Calculated properties

crystal & space group & method & result \\
\hline
tetragonal tantalum digermanide(001) surface & I4/mmm & RPBE & DFT-RPBE adsorption energy E_ads of H -0.07 eV; DFT-RPBE adsorption energy E_ads of Cl -0.75 eV; DFT-RPBE ΔΔE_ads(H − Cl) 0.68 eV \\
cubic palladium diselenide(100) surface & Pa3̄ & RPBE & DFT-RPBE adsorption energy E_ads of H 0.46 eV; DFT-RPBE adsorption energy E_ads of S 0.71 eV; DFT-RPBE ΔΔE_ads(H − S) -0.25 eV \\